First-principles data

K2NaAg3(CN)6 in P-31m by r²SCAN -> elastic stiffness constant C11 20.8 GPa, elastic stiffness constant C12 9.3 GPa, elastic stiffness constant C13 20.9 GPa, elastic stiffness constant C33 76.3 GPa, elastic stiffness constant C44 6.5 GPa, elastic stiffness constant C15 2.7 GPa